Task: estimate the HSE03 result for YScGa2N4 (#99).
Answer: calculated smallest direct gap 1.356 eV

Q: What does HSE06 give for LiGa2AsSe2 (I-4m2)?
A: The volume is 23.2 Å³ per atom.

Q: What does PBE give for the (110) surface of Mo (13.4 Å film)?
A: The density of states within about 0.2 eV of the Fermi level is 0.826 states/eV per atom.

Q: What does PBEsol give for PtCuAl3 (P3m1)?
A: The density of states within about 0.2 eV of the Fermi level is 0.201 states/eV per atom, the shear modulus (Hill average) is 74.89 GPa, the Young's modulus (Hill average) is 189.7 GPa, the elastic constant C11 is 220.5 GPa, the elastic constant C12 is 92.64 GPa and the elastic constant C13 is 71.79 GPa.

Task: estimate the r²SCAN result for LiCoGe (#194) (no spin).
Answer: density 6.34 g/cm³, cohesive energy 3.50 eV/atom and states at Fermi level 0.613 per eV per atom

Task: estimate the HSE06+D3 result for Bi2ZnTiO6 (#38).
Answer: formation energy -1.75 eV per atom

Q: What does PBE give for InAlNSb (#160)?
A: The volume is 22.3 Å³ per atom.

Task: estimate the r²SCAN result for BaTiFeAs2 (I-4m2).
Answer: formation energy -0.96 eV per atom

Task: estimate the r²SCAN result for Na2SrTiO4 (I-42m).
Answer: formation energy -2.71 eV per atom

Task: estimate the r²SCAN result for TmBS3 (#176).
Answer: volume 21.8 Å³ per atom

Q: What does PBE give for KAgS (#62)?
A: The magnetic moment is 0.00 μB per atom.

Task: estimate the TASK result for Zn2NI (Pnma).
Answer: calculated excess of the least direct gap over the band gap in TASK 0.04 eV